DFT results

tetragonal ZnPd7P2Te2 (I4/mmm) by DFT (r2SCAN) (remark: metallic, and in good metals electrons carry most of the heat) → bulk over shear modulus 2.95, longitudinal sound speed 4.51 km/s, transverse sound speed 2.18 km/s, mean sound speed 2.45 km/s, Debye temperature 278 K, minimum lattice thermal conductivity 0.72 W/(m K)